First-principles data

At the PBEsol level, Mo3O7F2 in Amm2 (wavelength: 555, thickness: 200) shows a colour coordinate a* of 12, a b* value of -9, a C* of 15, a total solar absorptance of a smooth, flat surface of 52 %, a daylight transmittance at a film thickness of 200 nm of 9 % and a photon-energy span of the hyperbolic band of 0.05 eV.
According to r²SCAN+rVV10, Rb3Cu5Se5 in C2221 (wavelength: 633, thickness: 10) has a colour coordinate a* of 9, a b* value of -14, a C* of 17, a total solar absorptance of a smooth, flat surface of 66 %, a daylight transmittance at a film thickness of 10 nm of 96 % and a photon-energy span of the hyperbolic band of 1.51 eV.